{"compound": "ZnSSe (Se fraction 0.0625)–ZnMgS (Zn fraction 0.5) heterointerface, pseudomorphic on Zn0.875Cd0.125S(001)", "method": "HSE06 + SOC", "CBO (second layer − the first layer) [eV]": 0.146, "VBO (first layer − the second layer) [eV]": 0.522, "calculated Eg(first layer) [eV]": 3.22, "calculated Eg(second layer) [eV]": 3.89}
{"compound": "InGaAs (In fraction 0.75)–In0.8125Al0.1875As0.125P0.875 heterointerface, pseudomorphic on AlAs0.25Sb0.75(001)", "method": "HSE06 + SOC", "CBO (second layer − the first layer) [eV]": 0.630, "VBO (first layer − the second layer) [eV]": 0.304, "calculated Eg(first layer) [eV]": 0.319, "calculated Eg(second layer) [eV]": 1.25}
{"compound": "β-Al0.75In0.25GaO3–β-Al0.25In0.5Ga1.25O3 heterointerface, pseudomorphic on β-Al0.5In0.5GaO3(010)", "method": "a dielectric-dependent hybrid + SOC", "CBO (second layer − the first layer) [eV]": -0.697, "calculated Eg(first layer) [eV]": 5.34, "calculated Eg(second layer) [eV]": 4.56}
{"compound": "GaSb/In0.9375Al0.0625As0.875Sb0.125 on GaSb(001)", "method": "HSE06 + SOC", "CBO (second layer − the first layer) [eV]": -0.792, "VBO (first layer − the second layer) [eV]": 0.453, "calculated Eg(first layer) [eV]": 0.589, "calculated Eg(second layer) [eV]": 0.250}